Simulation summary

CuAlSiSe4 (I-4), (001) surface by DD-RSH-CAM, with the vacuum from r2SCAN+rVV10 -> surface ionisation energy by DD-RSH-CAM 5.67 eV, surface electron affinity by DD-RSH-CAM 3.00 eV